DFT results

Sr₂PdSn₃ (Cm, monoclinic) / r2SCAN / convex hull distance ΔE_hull 63 meV per atom / atomization energy per atom 3.59 eV/atom / electronic DOS g(E_F) 0.27 per eV per atom / unrenormalized Sommerfeld coefficient γ_0 3.78 mJ/(mol K²) / crystal density 6.38 g/cm³ / DFT+SOC formation energy -0.679 eV/atom
HfZrCuGe₄ (Cmcm, orthorhombic) / r2SCAN / convex hull distance ΔE_hull 2 meV per atom / atomization energy per atom 5.00 eV/atom / electronic DOS g(E_F) 0.26 per eV per atom / unrenormalized Sommerfeld coefficient γ_0 4.34 mJ/(mol K²) / crystal density 8.69 g/cm³ / DFT+SOC formation energy -0.504 eV/atom
Fe₂NiPt₅ (Pbam, orthorhombic) / r2SCAN / convex hull distance ΔE_hull 7 meV per atom / atomization energy per atom 5.59 eV/atom / electronic DOS g(E_F) 0.58 per eV per atom / unrenormalized Sommerfeld coefficient γ_0 10.96 mJ/(mol K²) / crystal density 16.82 g/cm³ / DFT+SOC formation energy -0.278 eV/atom
CaRhGe₃ (Cmmm, orthorhombic) / r2SCAN / convex hull distance ΔE_hull 73 meV per atom / atomization energy per atom 4.36 eV/atom / electronic DOS g(E_F) 0.40 per eV per atom / unrenormalized Sommerfeld coefficient γ_0 4.70 mJ/(mol K²) / crystal density 6.01 g/cm³
Zr₃Ni₆Si₂ (Im3̄m, cubic) / r2SCAN / convex hull distance ΔE_hull 10 meV per atom / atomization energy per atom 5.64 eV/atom / electronic DOS g(E_F) 0.78 per eV per atom / unrenormalized Sommerfeld coefficient γ_0 20.2 mJ/(mol K²) / crystal density 7.55 g/cm³
Hf₂ZnGa₃ (Cmmm, orthorhombic) / r2SCAN / convex hull distance ΔE_hull 31 meV per atom / atomization energy per atom 4.25 eV/atom / electronic DOS g(E_F) 0.35 per eV per atom / unrenormalized Sommerfeld coefficient γ_0 4.98 mJ/(mol K²) / crystal density 10.28 g/cm³ / DFT+SOC formation energy -0.465 eV/atom
Co₆Sn₂B (Fm3̄m, cubic) / r2SCAN / convex hull distance ΔE_hull 153 meV per atom / atomization energy per atom 4.47 eV/atom / electronic DOS g(E_F) 0.61 per eV per atom / unrenormalized Sommerfeld coefficient γ_0 12.87 mJ/(mol K²) / crystal density 9.38 g/cm³ / DFT+SOC formation energy 0.090 eV/atom
Ag₂RhBr₆ (P3̄1m, trigonal) / r2SCAN+rVV10 / convex hull distance ΔE_hull 26 meV per atom / atomization energy per atom 2.77 eV/atom / electronic DOS g(E_F) 0.84 per eV per atom / unrenormalized Sommerfeld coefficient γ_0 17.82 mJ/(mol K²) / crystal density 5.55 g/cm³
BaRhAgGe (P4/nmm, tetragonal) / r2SCAN / convex hull distance ΔE_hull 70 meV per atom / atomization energy per atom 4.11 eV/atom / electronic DOS g(E_F) 0.44 per eV per atom / unrenormalized Sommerfeld coefficient γ_0 4.16 mJ/(mol K²) / crystal density 7.04 g/cm³
YSc₂SnC (P4/mmm, tetragonal) / r2SCAN / convex hull distance ΔE_hull 26 meV per atom / atomization energy per atom 5.44 eV/atom / electronic DOS g(E_F) 0.50 per eV per atom / unrenormalized Sommerfeld coefficient γ_0 5.85 mJ/(mol K²) / crystal density 5.10 g/cm³ / DFT+SOC formation energy -0.833 eV/atom
Hf2ZrN (Pnna) / r2SCAN / convex hull distance ΔE_hull 9 meV per atom / atomization energy per atom 6.84 eV/atom / electronic DOS g(E_F) 0.40 per eV per atom / unrenormalized Sommerfeld coefficient γ_0 3.80 mJ/(mol K²) / crystal density 10.83 g/cm³ / DFT+SOC formation energy -1.041 eV/atom
BaCu₂GaAl₂ (Cmcm, orthorhombic) / r2SCAN / convex hull distance ΔE_hull 33 meV per atom / atomization energy per atom 3.65 eV/atom / electronic DOS g(E_F) 0.21 per eV per atom / unrenormalized Sommerfeld coefficient γ_0 3.00 mJ/(mol K²) / crystal density 5.67 g/cm³
Cu15Al4Sn (P4/mmm) / r2SCAN / convex hull distance ΔE_hull 31 meV per atom / atomization energy per atom 3.93 eV/atom / electronic DOS g(E_F) 0.26 per eV per atom / unrenormalized Sommerfeld coefficient γ_0 12.2 mJ/(mol K²) / crystal density 7.86 g/cm³ / DFT+SOC formation energy -0.132 eV/atom
Y8P3SeS4 (R-3m) / r2SCAN / convex hull distance ΔE_hull 8 meV per atom / atomization energy per atom 5.74 eV/atom / electronic DOS g(E_F) 0.29 per eV per atom / unrenormalized Sommerfeld coefficient γ_0 11.0 mJ/(mol K²) / crystal density 4.73 g/cm³
MnNi6Zn (P4/mmm) / r2SCAN / convex hull distance ΔE_hull 14 meV per atom / atomization energy per atom 4.23 eV/atom / electronic DOS g(E_F) 0.58 per eV per atom / unrenormalized Sommerfeld coefficient γ_0 10.96 mJ/(mol K²) / crystal density 8.87 g/cm³
HfIr₂Zn (P4/mmm, tetragonal) / r2SCAN / convex hull distance ΔE_hull 17 meV per atom / atomization energy per atom 6.31 eV/atom / electronic DOS g(E_F) 0.20 per eV per atom / unrenormalized Sommerfeld coefficient γ_0 1.84 mJ/(mol K²) / crystal density 17.04 g/cm³ / DFT+SOC formation energy -0.774 eV/atom
ZrNiAl₂ (Pnma, orthorhombic) / r2SCAN / convex hull distance ΔE_hull 35 meV per atom / atomization energy per atom 5.02 eV/atom / electronic DOS g(E_F) 0.30 per eV per atom / unrenormalized Sommerfeld coefficient γ_0 2.88 mJ/(mol K²) / crystal density 5.39 g/cm³
La3YIn2 (Pmc21) / r2SCAN / convex hull distance ΔE_hull 22 meV per atom / atomization energy per atom 3.93 eV/atom / electronic DOS g(E_F) 0.91 per eV per atom / unrenormalized Sommerfeld coefficient γ_0 12.84 mJ/(mol K²) / crystal density 6.39 g/cm³
Ta₄Nb₂Zn₃C₃ (C2/c, monoclinic) / r2SCAN / convex hull distance ΔE_hull 90 meV per atom / atomization energy per atom 6.44 eV/atom / electronic DOS g(E_F) 0.25 per eV per atom / unrenormalized Sommerfeld coefficient γ_0 7.0 mJ/(mol K²) / crystal density 11.02 g/cm³ / DFT+SOC formation energy -0.451 eV/atom
LaMg3Cu (P21/m) / r2SCAN / convex hull distance ΔE_hull 51 meV per atom / atomization energy per atom 2.69 eV/atom / electronic DOS g(E_F) 0.52 per eV per atom / unrenormalized Sommerfeld coefficient γ_0 6.15 mJ/(mol K²) / crystal density 3.88 g/cm³
Ca₂AgGa₇ (P4̄m2, tetragonal) / r2SCAN / convex hull distance ΔE_hull 0.0 meV per atom / atomization energy per atom 3.11 eV/atom / electronic DOS g(E_F) 0.23 per eV per atom / unrenormalized Sommerfeld coefficient γ_0 5.4 mJ/(mol K²) / crystal density 5.67 g/cm³
Ti₅Pd₃ (P4/mmm, tetragonal) / r2SCAN / convex hull distance ΔE_hull 16 meV per atom / atomization energy per atom 4.93 eV/atom / electronic DOS g(E_F) 0.64 per eV per atom / unrenormalized Sommerfeld coefficient γ_0 12.00 mJ/(mol K²) / crystal density 7.30 g/cm³
BiVSe₂ (C2, monoclinic) / r2SCAN / convex hull distance ΔE_hull 73 meV per atom / atomization energy per atom 3.66 eV/atom / electronic DOS g(E_F) 0.17 per eV per atom / unrenormalized Sommerfeld coefficient γ_0 1.56 mJ/(mol K²) / crystal density 7.03 g/cm³ / DFT+SOC formation energy -0.651 eV/atom
Ba2Rh4InSb3 (P-4m2) / r2SCAN / convex hull distance ΔE_hull 53 meV per atom / atomization energy per atom 4.32 eV/atom / electronic DOS g(E_F) 0.65 per eV per atom / unrenormalized Sommerfeld coefficient γ_0 15.2 mJ/(mol K²) / crystal density 8.37 g/cm³ / DFT+SOC formation energy -0.734 eV/atom